SrH4P2O6 [No. 2], holes in the valence band | HSE06+SOC (remark: The holes are so heavy that they may hop rather than move in bands, which the calculation assumes) | max. power factor/τ (T = 300 K) 11 ×10¹⁰ W/(m K² s) | max. power factor/τ (T = 600 K) 14 ×10¹⁰ W/(m K² s) | max. power factor/τ (T = 900 K) 14 ×10¹⁰ W/(m K² s)
GaBF4 [No. 62] | DFT-r2SCAN | G-modulus 6.6 GPa | tensile modulus 16.9 GPa | Poisson ratio 0.28 | ρ_calc 3.10 g/cm3 | inverse volume compressibility 12.0 GPa | A^U 0.92
YRhGaAl4 [P4/mmm] | DFT-r2SCAN | EFG Vzz (Y) -0.75 ×10²¹ V/m² | EFG asymmetry parameter η at the Y site 0.00 | EFG Vzz (Ga) 4.50 ×10²¹ V/m² | EFG asymmetry parameter η at the Ga site 0.00 | magnitude of the Ga quadrupole coupling constant 18.6 MHz | highest nuclear quadrupole resonance frequency of gallium 9.31 MHz
Li3AgH4 [Pmn21] | DFT-r2SCAN | shortest Ag–H distance 1.83 Å | shortest Li–H distance 1.85 Å
BaSr2Cu3O6 [No. 123] | r2SCAN+U | volume 15.0 Å3/atom
Mn2TeO6 [Pbcm] | r2SCAN+U shifted to the HSE06 gap | long-wavelength refractive index 2.47 | electronic dielectric constant 6.09 | refractive index at 589 nm 3.21 | birefringence Δn at long wavelengths 0.087 | Δn at 589 nm 0.232 | threshold energy for direct absorption of 1 per micrometer 1.97 eV
CeHg2Co3F12 [No. 12] | r2SCAN+U | hull distance 159 meV atom⁻¹ | ρ_calc 4.63 g/cm3
rock-salt KCl [Fm-3m] | RPBE | P-wave velocity 3.66 km s⁻¹ | transverse sound velocity vt 2.12 km s⁻¹ | TD 212 K [lab value: longitudinal speed of sound 3.88 km/s (sylvite, isotropic polycrystal average), transverse speed of sound 2.187 km/s (rock salt, 295 K, Hill average from single-crystal elastic constants, ultrasonic pulse), Debye temperature 235 K (limit as T approaches 0 K)]
LiBa3NbO6 [No. 167] | DFT-r2SCAN | formation energy -2.93 eV per atom
Sr2ZnGe2O7 melilite, holes in the valence band | r2SCAN+SOC (remark: The holes are so heavy that they may hop rather than move in bands, which the calculation assumes) | max. power factor/τ (T = 600 K) 12 ×10¹⁰ W/(m K² s) | max. power factor/τ (T = 900 K) 13 ×10¹⁰ W/(m K² s)
CaH4P2O8 [No. 2] | DFT-r2SCAN | K0 50 GPa
inverse Heusler Mn2FeGa [No. 216], (110) facet, 8.0 Å thin film | rev-vdW-DF2 (remark: doubtful) | net magnetization 0.95 μ_B/atom
rock-salt AmSb | r2SCAN+rVV10 | G-modulus 24.1 GPa | tensile modulus 62.2 GPa | Poisson ratio 0.29 | ρ_calc 9.50 g/cm3 | inverse volume compressibility 49.6 GPa | A^U 4.5
P42/nmc HfO2 (001) with a Fd-3m Ca2Ta2O7 (100) overlayer | r2SCAN+rVV10 | interfacial work of separation 1.53 J/m² | shortest film–substrate distance 2.07 Å | interface dipole potential step ΔV 0.515 eV
Mg3MoN4 [Pmn21] | DFT-r2SCAN | largest linear electro-optic coefficient 1.04 pm/V | (n³r)_max 11.5 pm/V | max. EO figure of merit n³r/εr (εr parallel to the field) 1.15 pm/V
Zr3ZnN [No. 63], (001) facet | DFT-r2SCAN | surface energy σ 1.98 J/m²
NiCoPd3Al [No. 187] | DFT-r2SCAN | D(E) averaged from about 0.2 eV below to about 0.2 eV above EF 0.597 states/eV per atom | spin polarization around the Fermi energy -48.58 % | highest spin moment of any atom 2.279 μ_B
Li2CuAs [P63/mmc], (0001) surface, ending in Li over CuAs | DFT-r2SCAN | surface energy σ 0.41 J/m²
Ag4AuBr5 [No. 160] | r2SCAN+rVV10 | volume 29.0 Å3/atom
CaZn3V4O12 [No. 2] | r2SCAN+U shifted to the HSE06 gap | theoretical onset–gap separation (E_onset − E_gap) 0.20 eV | threshold energy for direct absorption of 10 per micrometer 2.45 eV | coefficient of direct absorption for 589 nm light 0.00 per μm | photovoltaic efficiency limit of a 0.5 μm film from direct optical transitions 15.5 %
P63/mmc Cd (0001) with a Fm-3m Al (111) overlayer | r2SCAN+rVV10 | interfacial work of separation 1.09 J/m² | shortest film–substrate distance 2.87 Å | ΔΦ (Al relative to Cd) 0.391 eV
BiNiSe [No. 156] | r2SCAN+rVV10 | volume 20.7 Å3/atom
NiPd5Te [No. 123] | DFT-r2SCAN | magnitude of the spin contribution to the nickel magnetic moment in the presence of SOC 1.35 μ_B
LaTaN2S [P4mm] | DFT-r2SCAN | hull distance 124 meV atom⁻¹ | cohesive energy (E_coh) 6.57 eV per atom | ρ_calc 7.01 g/cm3 | SOC-corrected formation energy -1.687 eV per atom